{"compound": "Ag4 Al3 (001)", "space_group": "I4/mmm", "system": "13.9 Å thin film", "method": "r²SCAN", "surface formation energy [J/m2]": 1.39}
{"compound": "Rb3InSb2", "space_group": "Ibam", "system": "(010) surface", "method": "r2SCAN+rVV10", "surface formation energy [J/m2]": 0.21}
{"compound": "Al3 C3 Sc1 (10-10)", "space_group": "P6_3/mmc", "method": "r2SCAN+rVV10", "surface formation energy [J/m2]": 2.74}
{"compound": "Pt5S4", "space_group": "P21/c", "system": "(001) surface", "method": "r2SCAN+rVV10", "surface formation energy [J/m2]": 0.89}
{"compound": "Co1 Cr1 Er1 Si2 (001)", "space_group": "P4/nmm", "method": "r²SCAN", "surface formation energy [J/m2]": 2.16}
{"compound": "V2O5", "space_group": "C2/m", "system": "(001) surface, ending in O over V", "method": "r2SCAN+rVV10", "surface formation energy [J/m2]": 0.26}
{"compound": "Co3NiAlSi3", "space_group": "P1", "system": "(01-1) surface, no spin", "method": "r²SCAN", "surface formation energy [J/m2]": 2.25}
{"compound": "Ru1 Sc1 Ta2 (100)", "space_group": "Immm", "system": "9.5 Å thin film", "method": "r2SCAN+SOC", "surface formation energy [J/m2]": 2.65}
{"compound": "Fe3 Si4 (010)", "space_group": "C2/m", "system": "3.6 Å thin film", "method": "r²SCAN", "surface formation energy [J/m2]": 1.71}
{"compound": "As8 O12 S10 (20-1)", "space_group": "Cm", "method": "r2SCAN+rVV10", "surface formation energy [J/m2]": 0.13}
{"compound": "Co2 Ga3 La3 (010)", "space_group": "C2/m", "system": "4.4 Å thin film", "method": "r²SCAN", "surface formation energy [J/m2]": 1.15}
{"compound": "Bi2 Ca1 O4 (001)", "space_group": "C2/m", "system": "6.1 Å thin film", "method": "HSE06", "surface formation energy [J/m2]": 0.19}
{"compound": "Al1 Os4 Sb1 Ti2 (111)", "space_group": "P4/mmm", "method": "r²SCAN", "surface formation energy [J/m2]": 2.76}
{"compound": "Na2SnO3", "space_group": "C2/c", "system": "(001) surface, ending in half a plane of Na over 3 O", "method": "r²SCAN", "surface formation energy [J/m2]": 1.09}
{"compound": "Mo4 Nb1 (40-1)", "space_group": "C2/m", "system": "Mo4 Nb1 termination above Mo4 Nb1", "method": "r²SCAN", "surface formation energy [J/m2]": 2.91}
{"compound": "monoclinic Y2O3", "space_group": "C2/m", "system": "(401) surface", "method": "r²SCAN", "surface formation energy [J/m2]": 1.07, "observed": "Y2O3 (monoclinic, C2/m): mean surface energy = 2.78 J/m² (surface enthalpy)"}
{"compound": "Ga1 La3 Ni3 (001)", "space_group": "Cmcm", "system": "NSP calculation", "method": "r²SCAN", "surface formation energy [J/m2]": 0.90}
{"compound": "In1 P1 S2 Se2 (100)", "space_group": "C2", "system": "8.8 Å thin film", "method": "PBEsol", "surface formation energy [J/m2]": 0.30}
{"compound": "tetragonal V2O(PO4)", "system": "(101) surface, half a plane of V termination above O", "method": "r²SCAN", "surface formation energy [J/m2]": 1.81}
{"compound": "S4 Tm3 (201)", "space_group": "Cmmm", "method": "r²SCAN", "surface formation energy [J/m2]": 0.61}
{"compound": "Ag1 La6 Mg5 (100)", "space_group": "Cmmm", "system": "8.2 Å thin film", "method": "PBEsol", "surface formation energy [J/m2]": 0.86}
{"compound": "B4 Mo3 Ti3 (102)", "space_group": "Amm2", "method": "r²SCAN", "surface formation energy [J/m2]": 3.31}
{"compound": "Al6 Au2 Pd1 (001)", "space_group": "Immm", "system": "19.0 Å thin film", "method": "r²SCAN", "surface formation energy [J/m2]": 1.31}
{"compound": "Al4 Cu1 In1 S8 (0001)", "space_group": "R3m", "method": "r²SCAN", "remark": "may be polar", "surface formation energy [J/m2]": 0.62}
{"compound": "PtAs2O6", "space_group": "P-31m", "system": "(2-1-12) surface", "method": "r²SCAN", "remark": "perhaps lowered by a distortion", "surface formation energy [J/m2]": 0.72}
{"compound": "Cs1 In1 Sb4 (012)", "space_group": "Pnma", "method": "r2SCAN+rVV10", "remark": "perhaps lowered by a distortion", "surface formation energy [J/m2]": 0.51}
{"compound": "S1 Te4 Zn5 (100)", "space_group": "Imm2", "system": "S1 Te4 Zn5 termination above S1 Te4 Zn5", "method": "r2SCAN+rVV10", "surface formation energy [J/m2]": 0.43}
{"compound": "Hf5 Ir1 Sb2 (210)", "space_group": "I4/mcm", "method": "r²SCAN", "surface formation energy [J/m2]": 1.54}
{"compound": "Al3 Pd2 U1 (11-20)", "space_group": "P6/mmm", "method": "r²SCAN", "surface formation energy [J/m2]": 1.65}
{"compound": "K2FeP2O7", "space_group": "P-421m", "system": "(100) surface, ending in O over K", "method": "r2SCAN+U", "surface formation energy [J/m2]": 0.66}
{"compound": "Ba2 Ce1 S4 (110)", "space_group": "Pbam", "method": "r2SCAN+rVV10", "surface formation energy [J/m2]": 0.69}
{"compound": "RuSn4", "space_group": "Ccce", "system": "(010) surface", "method": "PBEsol", "surface formation energy [J/m2]": 0.69}